| formula | space group | functional | result |
|---|---|---|---|
| Mn2MoIn | Fm-3m | r2SCAN meta-GGA | cell volume V 259.2 Å³; number of formula units Z 4 |
| NbZr<sub>3</sub>N<sub>4</sub> (niobium zirconium nitride) | P-6m2 | PET-OMAD-S (machine-learned potential) | cell volume V (8 atoms) 91.02 Å³ |
| Sr<sub>2</sub>IrCd intermetallic | Cm | MACE-MPA-0 (machine-learned potential) | cell volume V (Z = 2) 291.2 Å³ |
| ordered AgI<sub>0.25</sub>Cl<sub>0.75</sub> | Pm-3m | vdW-DF3-opt2 | cell volume V (8 atoms) 183.5 Å³ |
| TaNbAg<sub>3</sub> intermetallic | Cmcm | HSE12s | cell volume V 349.2 Å³; number of atoms in the cell 20 |
| MgNb<sub>6</sub>O<sub>16</sub> (magnesium niobium oxide) | Cm | r2SCAN meta-GGA | cell volume V (Z = 2) 545.6 Å³ |
| MnFe<sub>3</sub>Co<sub>2</sub>Pd<sub>4</sub> intermetallic | Pmm2 | PET-OMat-S (machine-learned potential) | cell volume V 126.5 Å³; number of formula units Z 1 |
| PtCu<sub>2</sub> intermetallic | P-3m1 | PET-OMat-S (machine-learned potential) | cell volume V 80.00 Å³; number of atoms in the cell 6; volume per atom 13.33 Å³ |
| CoPt<sub>3</sub>Cu<sub>3</sub> intermetallic | R3m | MACE-MPA-0 (machine-learned potential) | cell volume V (hexagonal axes) 288.7 Å³; number of atoms in the cell 21; volume per atom 13.75 Å³ |
| scheelite HfGeO<sub>4</sub> | - | r²SCAN+D3(BJ)-ATM | cell volume V 246.7 Å³; number of atoms in the cell 24 |
| KBiPb<sub>2</sub>O<sub>6</sub> (potassium bismuth lead oxide) | I-42m | r²SCAN+rVV10 | cell volume V (20 atoms) 290.7 Å³ |
| InGa<sub>4</sub>AlN<sub>6</sub> (indium gallium aluminum nitride) | P3 | r2SCAN meta-GGA | cell volume V 142.2 Å³; number of formula units Z 1 |
| La<sub>2</sub>Zn<sub>4</sub>Ge<sub>2</sub>CN | C2/m | DFT (PBEsol) | cell volume V 335.6 Å³; number of atoms in the cell 20; volume per atom 16.78 Å³ |
| Mg<sub>7</sub>In<sub>4</sub> intermetallic | P-6m2 | r2SCAN meta-GGA | cell volume V (Z = 1) 257.4 Å³ |
| Ta<sub>2</sub>W<sub>3</sub>Ti<sub>4</sub> intermetallic | P-3m1 | DFT (PBEsol) | cell volume V (Z = 1) 145.1 Å³ |
| BaIr<sub>2</sub>GaB (barium iridium gallium boride) | I4mm | r2SCAN meta-GGA | cell volume V 199.8 Å³; number of atoms in the cell 10 |
| Na<sub>2</sub>CdSiSe<sub>4</sub> | I-42m | PET-MAD-S 1.6 (machine-learned potential) | cell volume V 447.6 Å³; number of atoms in the cell 16 |
| CuCoP<sub>2</sub>O<sub>7</sub> | P1 | r²SCAN+U | cell volume V 120.6 Å³; number of atoms in the cell 11 |
| AlOs<sub>2</sub>O<sub>6</sub> (aluminum osmium oxide) | P2<sub>1</sub>/m | r2SCAN meta-GGA | cell volume V (18 atoms) 177.7 Å³ |
| AlAuB<sub>4</sub> (aluminum gold boride) | P6/mmm | r2SCAN meta-GGA | cell volume V 57.28 Å³; number of atoms in the cell 6 |
| ScPt<sub>2</sub>Ga intermetallic | I4/mmm | r2SCAN meta-GGA | cell volume V (8 atoms) 126.4 Å³ |
| TaMn<sub>3</sub> intermetallic | P3m1 | r²SCAN+rVV10 | cell volume V 165.4 Å³; number of formula units Z 3 |
| Sc3BeC4 | Immm | r2SCAN meta-GGA | cell volume V (16 atoms) 175.8 Å³ |
| HfTi<sub>12</sub>Ge<sub>11</sub>O<sub>48</sub> | Cmmm | r2SCAN meta-GGA | cell volume V (Z = 2) 1450 Å³ |